With BEEF-vdW, we obtain for Au2ZnSnS3Te [Cm] a unit cell volume of 427.3 Å³ and a number of atoms in the cell of 16.

With DFT (PBE), we obtain for body-centered cubic magnesium metal a unit cell volume (2 atoms) of 45.72 Å³.

With MACE-MPA-0 (machine-learned potential), we obtain for Ir2Ni [Fmmm] a unit cell volume (Z = 4) of 161.4 Å³.

With DFT (r2SCAN), we obtain for monoclinic BeCd4Se2S3 [C2] a volume of the unit cell of 480.3 Å³ and a number of formula units Z of 2.

Calculations on trigonal SrMg5P4 [P-3m1] with hybrid DFT (HSE06) yield a volume of the unit cell (10 atoms) of 212.1 Å³.

Calculations on monoclinic Y3GeSe2 [C2/m] with DFT (r2SCAN) yield a volume of the unit cell (12 atoms) of 295.4 Å³.

With MACE-MPA-0 (machine-learned potential), we obtain for Al3In2GaN6 [P1] a unit cell volume (Z = 1) of 147.8 Å³.

With DFT (r2SCAN), we obtain for orthorhombic YCo2AsN [Cmcm] a unit cell volume of 266.2 Å³, a number of formula units Z of 4 and a volume per atom of 13.31 Å³.